First-principles data

r²SCAN run on a-La–Hf–Al–O (17.7 at.% La, 11.3 at.% Hf, 8.7 at.% Al and 62.3 at.% O) (remark: a learned potential made the glass) finished: static dielectric constant = 20.114
LDA run on GaSb [R-3m] finished: volume = 27.9 Å³/atom
r²SCAN+rVV10 run on VTeSe [P-1] finished: mean Bader basin volume (V) = 10.5 Å³, mean Bader basin volume (Te) = 32.7 Å³, mean Bader basin volume (Se) = 27.3 Å³
r²SCAN+rVV10 run on BaAs2 [Pc] finished: shear modulus = 21.0 GPa, Young's modulus = 53.1 GPa, Poisson ratio = 0.27, density = 5.40 g/cm³, hydrostatic bulk modulus = 37.9 GPa, universal anisotropy index = 0.16